Calculations on rock-salt LiBr in Fm-3m with r2SCAN meta-GGA yield a calculated smallest direct gap of 5.995 eV. In experiments on it, the band gap is 7.6 eV (rock salt, mostly low-temperature values). With r2SCAN+rVV10, we obtain for Mg3NbON3 in Cm a magnetic moment of 0.0 μB/atom. Calculations on ordered Cd0.5Zn0.5Te in P-4m2 with GGA-PBEsol yield a hole mass (harmonic mean over directions) of 0.156 m_e, a shear modulus (Hill average) of 18.02 GPa, a Young's modulus (Hill average) of 47.86 GPa, an elastic constant C11 of 74.39 GPa and an elastic constant C12 of 25.20 GPa. With HSE06@PBE, we obtain for cubic SrF2 a calculated band gap of 9.1 eV. With r2SCAN+rVV10, we obtain for ZrOSe in P2_13 a volume of 16 Å³/atom. Calculations on NiI in Fm-3m with DFT-LDA yield a calculated band gap of 0.0 eV. With EAM (force field), we obtain for PtCuAl3 in P3m1 (remark: doubtful: it relaxed to a cell whose proportions differ from the given one's by over 8%) an elastic constant C44 of 21.78 GPa, a Poisson's ratio (Hill average) of 0.431, a longitudinal speed of sound in a polycrystal of 3.817 km/s, a transverse speed of sound in a polycrystal of 1.329 km/s and an elastic Debye temperature of 179.3 K. With r2SCAN meta-GGA, we obtain for PbNbS2 in P6_3/mmc a volume of 21 Å³/atom. With PET-OMAD-S (machine-learned potential), we obtain for γ-MoC in P-6m2 (P = 10 GPa) a shear modulus (Hill average) of 230.6 GPa, a Young's modulus (Hill average) of 572.0 GPa, an elastic constant C11 of 621.2 GPa, an elastic constant C12 of 199.6 GPa, an elastic constant C13 of 214.5 GPa and an elastic constant C33 of 838.4 GPa. Calculations on NaAlS2 in I4/mcm with r2SCAN+rVV10 yield a magnetic moment of 0.0 μB/atom. With GGA-PBEsol, we obtain for ZrTaC2 in P-6m2 (at the lattice parameters of ZrWC2) a resistivity times mean free path, ρλ (in the basal plane) of 10.21 10⁻¹⁶ Ω m² and a resistivity times mean free path, ρλ (along c) of 7.949 10⁻¹⁶ Ω m². With GW (G0W0@r2SCAN), we obtain for Be2AlAsSe2 in Pmn21 (start: r²SCAN) a calculated band gap of 2.5 eV. With DFT-LDA, we obtain for SrHfSe3 in Pm-3m a calculated band gap of 0.0 eV. Calculations on Cd2OBr2 in I-4m2 with r2SCAN meta-GGA yield a calculated least direct gap of 1.50 eV. Calculations on L12 TaRh3 in Pm-3m with DFT-LDA yield a density of states within about 0.2 eV of the Fermi level of 0.512 states/eV per atom and a mean Fermi velocity of 5.491 10⁵ m/s. Calculations on Li3Al2 in R-3m with r2SCAN meta-GGA yield a volume of 16 Å³/atom. With r2SCAN meta-GGA, we obtain for Ca2ThS3 in P4/nmm a magnetic moment of 0.0 μB/atom. Calculations on Pd5TlP in P4/mmm with r2SCAN meta-GGA yield a phonon-limited resistivity at 300 K along the best direction of 10.14 μΩ cm. Calculations on B1 TaC (P = 8 GPa) with CHGNet 0.3.0 (machine-learned potential) (remark: without LO-TO splitting) yield a highest zone-center phonon of 228 cm-1. Calculations on Na3AuN4 in P4/mmm with r2SCAN meta-GGA yield a volume of 14 Å³/atom. With r2SCAN meta-GGA, we obtain for ThIrGe in Pnma a density of 13.38 g/cm³, an energy above competing phases of 7 meV/atom, a cohesive energy of 6.61 eV/atom and a states at Fermi level of 0.93 per eV per atom. Calculations on Ti2VCN2 in P3m1 with PET-OMat-S (machine-learned potential) yield a lowest optical phonon at the zone centre (negative if imaginary) of 126.1 cm⁻¹. Calculations on Na2CaTl in P4mm with r2SCAN+rVV10 yield a volume of 33 Å³/atom. Calculations on K2PtTe in P6_3/mmc with r2SCAN meta-GGA yield a density of 4.76 g/cm³, a cohesive energy of 3.02 eV/atom and a states at Fermi level of 0.245 per eV per atom. Calculations on KF·2H2O in Pmc2_1 with r2SCAN+rVV10 yield a formation energy of -1.6 eV/atom. Experimentally, KF·2H2O (Pmc21) has a formation enthalpy of -1.501 eV/atom (298 K). Calculations on LiTiNSe in Pmmn with HSE06 hybrid DFT yield a calculated least direct gap of 0.43 eV. With GGA-PBE, we obtain for a (10-10) slab of Pt2CuAl6 in P-3m1 (film thickness 3.6 Å) a surface energy of 1.5 J/m2. Calculations on YbHfRe4 in P-3m1 with r2SCAN meta-GGA yield a shear modulus of 70 GPa and a Young's modulus of 190 GPa. Calculations on WSeTe in P-3m1 with HSE06@PBE yield a calculated band gap of 1.1 eV. Calculations on Rb2Au3 in Immm with r2SCAN+rVV10 yield a width of the hyperbolic range of photon energy of 0.26 eV, a chroma C* of 6, a lightness L* of 71, a redness a* of -6, a yellowness b* of -1 and a least plasma energy over polarisations of 2.17 eV. With r2SCAN+rVV10, we obtain for Ga2Sb2Te5 in P3m1 a volume of 32 Å³/atom. Calculations on Ba2CoO4 in P-3m1 with r2SCAN+U yield a magnetic moment of 0.0 μB/atom.